DFT results

When H in an interstitial position in SrZn₂As₂ (space group P-3m1, no. 164) is calculated with r²SCAN with HSE06 band edges, the (+1/-1) CTL above the VBM is 0.41 eV and the (+1/-1) CTL below the CBM is 0.73 eV. When Al on Si's site in Ba3Si2B6O16 (space group P-1) is calculated with HSE06 (remark: further charges may be stable), the acceptor ionization energy (0/-1) is 0.74 eV and the (0/-1) CTL below the CBM is 6.64 eV. When a vacant As site in BaMg₅As₄ (space group P-3m1, no. 164) (Wyckoff position 2d (1/3, 2/3, 0.39)) is calculated with HSE06 (remark: further charges may be stable), the (+3/+2) CTL above the VBM is 0.06 eV, the (+3/+2) CTL below the CBM is 1.32 eV, the (+2/+1) CTL above the VBM is 0.25 eV, the (+2/+1) CTL below the CBM is 1.13 eV, the (+1/0) CTL above the VBM is 1.37 eV and the donor ionization energy (+1/0) is 0.02 eV. When Li in an interstitial position in RbHSO₄ (rubidium hydrogen sulfate) (space group Pc, no. 7) is calculated with HSE06 (remark: further charges may be stable), the (+1/0) CTL above the VBM is 6.13 eV and the donor ionization energy (+1/0) is 1.24 eV. We ran HSE06 on F on Se's site in Zn3Te2Se (space group Cc) and found that its (+1/-1) CTL above the VBM is 1.51 eV and its (+1/-1) CTL below the CBM is 0.71 eV. When P vacancy in ZnP4 (space group P41212) (site 8b at 0.01 0.9 0.13) is calculated with r²SCAN with HSE06 band edges (remark: further charges may be stable), the (+1/-1) CTL above the VBM is 0.80 eV and the (+1/-1) CTL below the CBM is 0.75 eV. When Tl at the Pb position in Pb₂(SO₄)F₂ (lead fluoride sulfate) (space group C2/c, no. 15) is calculated with HSE06, the (+1/-1) CTL above the VBM is 1.20 eV and the (+1/-1) CTL below the CBM is 3.85 eV. When Li on Zn's site in Zn2TeS (space group Cm) (site 2a at 0.74 0 0.2) is calculated with DD-RSH-CAM, the acceptor ionization energy (0/-1) is 0.05 eV and the (0/-1) CTL below the CBM is 2.49 eV.